We ran DFT-r2SCAN on migration of the Mo interstitial in β-Ga2O3 (+2 charge state, unpaired electrons: 2) (remark: In r2SCAN a form with the displaced host atom further from the guest, or the host further rearranged, lies up to 0.3 eV below the lowest compact form) and found that its migration barrier along [0 1 0] is 1.35 eV and its E_m in the (1 0 0) plane (upper bound) is 1.64 eV.
When N at the Se position in rhombohedral ordered Cd0.2Zn0.8Se (space group No. 160) (3a site at x = 0, y = 0, z = 0.64, growth conditions giving the lowest defect formation energy) is calculated with r2SCAN with HSE06 band edges (remark: further charges may be stable), the formation energy (charge +1, Fermi level at VBM) is 3.06 eV, the formation energy (charge 0, Fermi level at VBM) is 2.48 eV and the formation energy (charge -1, Fermi level at VBM) is 2.97 eV.
We ran DFT-HSE06 on monoclinic CaYb(CN2)Br2 (space group No. 8) and found that its calculated energy gap is 3.08 eV.
When rhombohedral PbTi2SnO6 (space group No. 160) is calculated with MACE-MPA-0+D3(BJ) (machine-learned potential), the atomic volume is 12.7 Å³ per atom.
We ran DFT-r2SCAN on cubic Ca3N2 (space group No. 206) and found that its mean Ca Bader volume is 14.5 Å3 and its mean N Bader volume is 24.6 Å3.
We ran DFT-r2SCAN on the (0 0 1) surface plane of tetragonal CaNi2Ge2 (space group No. 139) (terminated by a half layer of Ca over Ge) and found that its surface formation energy is 1.22 J/m².
We ran SevenNet-l3i5 (machine-learned potential) on cubic Nb8Mn5Fe3 (space group No. 221) and found that its formation energy is -0.11 eV per atom.
When K2AgCl4 (space group P4/mmm) is calculated with DFT-HSE06, the largest sphere-integrated Ag moment magnitude is 0.38 μB and the largest sphere-integrated Cl moment magnitude is 0.13 μB.
We ran r2SCAN+rVV10 with HSE06 band edges on a Pt(100)/AlF3(11-20) Schottky contact, coincidence cell 3 (remark: this method failed a lab check: a barrier's change between two metals on one substrate) and found that its n-SBH is 2.58 eV and its p-SBH is 8.16 eV.
When rhombohedral HgSn2As2 (space group No. 166) is calculated with r2SCAN+rVV10, the formation energy is 0.02 eV per atom.
When orthorhombic La3SbS2 (space group No. 71) is calculated with r2SCAN+rVV10, the real part of the dielectric constant at a wavelength of 633 nm is 3.9 and the imaginary part of the dielectric constant at a wavelength of 633 nm is 3.8.
We ran DFT-r2SCAN on Sr3NiSn3 (space group C2/m) and found that its bare plasma frequency ω_pl is 2.66 eV, its root mean square (RMS) electron velocity on the Fermi surface is 4.18 ×10⁵ m/s, its electrical resistivity times electron MFP is 31.8 ×10⁻¹⁶ Ω m², its ħω_p,min is 1.78 eV, its maximum plasma frequency is 3.46 eV and its ρλ product along the best axis is 19.2 ×10⁻¹⁶ Ω m².
When the (10-10) surface of CaPt3Ga2 (space group P6/mmm) (ending in half a plane of CaPt over Ga) is calculated with DFT-r2SCAN, the mean in-plane tensile surface stress is 2.5 N/m.
When tetragonal MnAlSi (space group No. 129) is calculated with DFT-r2SCAN, the formation energy is -0.28 eV per atom.
When a-Si–Al–O–N (19.8 at.% Si, 18.3 at.% Al, 52.1 at.% O and 9.9 at.% N) is calculated with r2SCAN+rVV10 (remark: a learned potential made the glass), the κ_min (Cahill-Pohl, 300 K) is 1.3 W m-1 K-1, the Cahill-Pohl lower limit to the thermal conductivity at high T is 1.7 W m-1 K-1, the longitudinal sound velocity is 7.32 km/s and the transverse sound velocity v_t is 4.18 km/s.
We ran DFT-HSE06 on the Al-Al pair (Al_Si–Al_Si) in zircon-type ZrSiO4 (remark: shallow levels aren't counted) and found that its lowest charge at which the defect is stable is -2 e.
When hexagonal Ti2NbB6 (space group No. 191) is calculated with DFT-r2SCAN, the lightness (L*) is 78, the a* is -1, the CIE b* is 3 and the chroma C* is 3.
When rhombohedral LiLaNCl (space group No. 160) is calculated with DFT-PBEsol, the atomic volume is 19.5 Å³ per atom.
We ran r2SCAN+rVV10 on monoclinic Ta7S12 (space group No. 12) and found that its compression modulus is 72 GPa.
When tetragonal CsKHgO2 (space group No. 107) is calculated with SevenNet-l3i5+D3(BJ) (machine-learned potential) (remark: without LO-TO splitting), the highest optical phonon frequency at Γ is 604 cm^-1.
When orthorhombic PbMnPa2O8 (space group No. 65) is calculated with DFT-r2SCAN, the modulus of the Mn atomic spin moment with SO coupling is 3.25 μB.
When rhombohedral Sn3Sb8 (space group No. 166) is calculated with r2SCAN+rVV10, the interband ε_2 at 3 eV is 6.8 and the interband ε_2 at 5 eV is 3.5.
When rhombohedral TiMo7 (space group No. 166) is calculated with DFT-r2SCAN, the titanium 3d density of states at the Fermi energy per eV per titanium atom is 0.46 and the molybdenum 4d density of states at the Fermi energy per eV per molybdenum atom is 0.39.
When monoclinic Cr3Nb5Se20 (space group No. 6) is calculated with r2SCAN+rVV10, the chromium 3d density of states at the Fermi energy per eV per chromium atom is 0.10, the niobium 4d density of states at the Fermi energy per eV per niobium atom is 0.58 and the selenium 4p density of states at the Fermi energy per eV per selenium atom is 0.12.
We ran HSE06 + spin-orbit coupling on electrons in the conduction band of thortveitite (Sc2Si2O7) and found that its absolute Seebeck coefficient S(T = 300 K) at doping level N = 1e+18 cm⁻³ is -573 μV/K, its absolute Seebeck coefficient S(T = 300 K) at doping level N = 1e+19 cm⁻³ is -376 μV/K, its absolute Seebeck coefficient S(T = 300 K) at doping level N = 1e+20 cm⁻³ is -189 μV/K and its absolute Seebeck coefficient S(T = 300 K) at doping level N = 1e+21 cm⁻³ is -58 μV/K.
When a neutral W vacancy in orthorhombic HfWSi (space group No. 62) (24-atom host supercell) is calculated with DFT-HSE06, the mean density of states in a window of roughly ±0.4 eV centred on E_F is 0.285 states/eV per atom.
We ran DFT-r2SCAN on Hf2NbC3 (space group P-3m1) and found that its Tc with μ* = 0.10 is 5.0 K and its Tc with μ* = 0.16 is 1.7 K.
When a-Ta–La–O (20.1 at.% Ta, 11.8 at.% La and 68.1 at.% O) is calculated with r2SCAN+rVV10 (remark: a learned potential made the glass), the density d is 7.39 g/cm³.
We ran DFT-r2SCAN on tetragonal La2Zr2O5S2 (space group No. 139) and found that its EFG V_zz (La) is 2.49 ×10²¹ V/m², its quadrupole asymmetry parameter for lanthanum is 0.00, its unsigned quadrupole coupling constant (QCC) of La is 12.4 MHz, its position of the highest-frequency peak in the lanthanum NQR spectrum is 2.66 MHz, its EFG V_zz (Zr) is 4.65 ×10²¹ V/m² and its quadrupole asymmetry parameter for zirconium is 0.00.
We ran r2SCAN+U on tetragonal Ba2InWO6 (space group No. 139) and found that its density of states effective mass for electrons is 3.7 m₀, its N_C (300 K) is 1.8e+20 cm^-3, its separation between the lowest conduction band and the next one of the same spin is 0.15 eV, its effective mass of holes is 5.8 m₀, its density of states effective mass of holes is 5.8 m₀ and its effective density of states at the valence band edge at 300 K is 3.5e+20 cm^-3.
When O at the F position in frankdicksonite (BaF2) (at the allowed chemical potentials that minimize its formation energy) is calculated with r2SCAN with HSE06 band edges, the energy of defect formation with the Fermi level at the gap centre is 1.27 eV.
We ran r2SCAN+U on rhombohedral MnSi(BO3)2 (space group No. 148) and found that its average on-site force constant of Mn is 123 N/m, its average on-site force constant of Si is 467 N/m, its average on-site force constant of B is 639 N/m and its average on-site force constant of O is 391 N/m.